DFT results

Task: estimate the r2SCAN with HSE06 band edges result for Biᵢ in YBi(PO₄)₂ (space group I4̄m2, #119) (remark: further charges may be stable).
Answer: (3+/2+) CTL above the VBM 2.91 eV, (3+/2+) CTL below the CBM 3.34 eV, (2+/1+) CTL above the VBM 3.19 eV, (2+/1+) CTL below the CBM 3.05 eV, (1+/0) CTL above the VBM 3.97 eV and (1+/0) CTL below the CBM 2.27 eV

Q: What does r2SCAN with HSE06 band edges give for C_{N} in CaMg₃GeN₄ (space group Cm, #8) (position 2a, x/a = 0.14, y/b = 0, z/c = 0.54)?
A: The (0/1-) CTL above the VBM is 1.05 eV and the (0/1-) CTL below the CBM is 1.27 eV.